Computed values

formula & symmetry & method & total magnetic moment per atom [Bohr magnetons per atom] \\
\hline
CoRhY2 & No. 123 & DFT (r2SCAN) & 0.09 \\
beta-ITe & No. 12 & rev-vdW-DF2 & 0.00 \\
RuO2 & Pa-3 & vdW-DF-cx & 0.00 \\
LiMo3N4 & No. 160 & DFT (r2SCAN) & 0.00 \\